## La5AuGa4 (P4/mmm, #123)
r2SCAN results
unit cell volume: 268.1 Å³
number of formula units Z: 1
volume per atom: 26.81 Å³